Simulation summary

PBE gives LuAlGa₂O₆ [Cm] a cell volume of 244.9 Å³ and a number of atoms in the cell of 20.

PBEsol predicts that Nb6CN5 [P-3m1] has a cell volume (Z = 1) of 127.3 Å³.

r2SCAN gives TiZrGe [Cmcm] a cell volume (Z = 4) of 220.9 Å³.

PBEsol predicts that Mn7LiCu4 [Pmm2] (remark: doubtful) has a cell volume of 134.3 Å³ and a number of formula units Z of 1.

LDA gives ordered Pb₂ZnSe₁.₅Te₁.₅ [Cm] a cell volume of 685.1 Å³ and a number of atoms in the cell of 24.

PBE gives TaW2Mo2 [Fmm2] a cell volume (Z = 4) of 327.3 Å³.

PBEsol predicts that ordered Sr₀.₅Ca₀.₅Pt₃Ga₂ [P6/mmm] has a cell volume (12 atoms) of 213.6 Å³.

PBEsol gives LiGaSeS [I2₁2₁2₁] a cell volume (Z = 4) of 345.5 Å³.

r2SCAN+rVV10 gives Zr2SiAsTe2 [P-4m2] a cell volume (6 atoms) of 139.7 Å³.

r2SCAN+rVV10 gives Bi₂MgSe₄ [R3̄m] a cell volume (hexagonal axes) of 560.1 Å³, a number of atoms in the cell of 21 and a volume per atom of 26.67 Å³.

PBE gives Fe₃Co₃Ga₂ [Im3̄m] a cell volume (32 atoms) of 381.8 Å³.

r2SCAN+rVV10 gives Ta₂O₄(CO₃) [P2₁/c] a cell volume of 451.6 Å³ and a number of atoms in the cell of 40.

PBEsol predicts that Fe₂Pt₃PdNi₂ [Pmm2] has a cell volume (Z = 1) of 104.9 Å³.

r2SCANh predicts that tetragonal barium tungstate has a cell volume (Z = 4) of 402.2 Å³.

PBEsol gives Pb2SnS3 [Pmmn] a cell volume (Z = 2) of 300.8 Å³.

LDA predicts that LiInSb [F4̄3m] has a cell volume of 313.6 Å³ and a number of atoms in the cell of 12.

PBEsol gives HfZr2TiN4 [Pmm2] a cell volume of 88.79 Å³ and a number of atoms in the cell of 8.

HSE06 predicts that Ca₂Ge₃O₈ [C2/m] has a cell volume (26 atoms) of 302.1 Å³ and a volume per atom of 11.62 Å³.

PBEsol gives Y₃Au₂Zn [P4/mmm] a cell volume (6 atoms) of 132.9 Å³.

LDA gives Pb2SSe [Amm2] a cell volume of 206.3 Å³ and a number of formula units Z of 2.

PBE+D3(BJ) gives InB7N8 [P-6m2] a cell volume (16 atoms) of 172.1 Å³.

r2SCAN0 gives LuNiC₂ [Amm2] a cell volume of 90.88 Å³ and a number of formula units Z of 2.

PBE predicts that δ1-molybdenum mononitride has a cell volume (2 atoms) of 20.39 Å³ and a volume per atom of 10.20 Å³.

LDA gives TiRuAu2 [P4/mmm] a cell volume (4 atoms) of 59.90 Å³ and a volume per atom of 14.97 Å³.